DFT results

Formula & Symmetry & Theory & Result \\
\hline
WMgTe$_{3}$O$_{12}$ & P2 & r²SCAN & d$_{NN}$(Te–O) 1.88 Å; d$_{NN}$(W–O) 1.89 Å; d$_{NN}$(Mg–O) 2.01 Å \\
AgKC$_{2}$ & P4/mmm & r²SCAN & nearest-neighbour C–C distance 1.24 Å; d$_{NN}$(Ag–C) 2.03 Å; d$_{NN}$(K–C) 3.07 Å \\
GaMn$_{2}$ZnO$_{6}$ & P1 & r2SCAN+U & d$_{NN}$(Mn–O) 1.88 Å; d$_{NN}$(Ga–O) 1.90 Å; d$_{NN}$(Zn–O) 1.96 Å \\
BaSr2CrO5 & I4/mcm & r2SCAN+U & d$_{NN}$(Cr–O) 1.76 Å; d$_{NN}$(Sr–O) 2.48 Å; d$_{NN}$(Ba–O) 2.84 Å \\
Bi$_{3}$Pd$_{4}$Ca$_{2}$ & Cmce & r²SCAN & d$_{NN}$(Pd–Bi) 2.77 Å; d$_{NN}$(Ca–Pd) 3.02 Å \\
UAg$_{2}$O$_{2}$F$_{4}$ & C2/m & r²SCAN & d$_{NN}$(U–O) 1.82 Å; d$_{NN}$(U–F) 2.23 Å; d$_{NN}$(Ag–O) 2.37 Å \\
NbKRbCl$_{6}$ & P-31c & r2SCAN+rVV10 & d$_{NN}$(Nb–Cl) 2.43 Å; d$_{NN}$(K–Cl) 3.11 Å; d$_{NN}$(Rb–Cl) 3.23 Å \\
heazlewoodite-type Ni$_{3}$Se$_{2}$ & - & r²SCAN & d$_{NN}$(Ni–Se) 2.36 Å \\
FeMn$_{4}$Ta$_{5}$ & P4/mmm & r²SCAN & d$_{NN}$(Ta–Mn) 2.63 Å; d$_{NN}$(Ta–Fe) 2.64 Å \\
Au$_{4}$RhBa$_{8}$ & R-3m & r²SCAN & d$_{NN}$(Ba–Rh) 3.14 Å; d$_{NN}$(Ba–Au) 3.24 Å \\
C$_{20}$H$_{22}$Br$_{2}$I$_{2}$N$_{8}$O$_{4}$S$_{2}$ & P-1 & r2SCAN+rVV10 & nearest-neighbour I–I distance 2.78 Å \\
CuK$_{2}$Si$_{4}$O$_{10}$ & P2$_{1}$/m & r2SCAN+U & d$_{NN}$(Si–O) 1.58 Å; d$_{NN}$(Cu–O) 1.93 Å; d$_{NN}$(K–O) 2.69 Å \\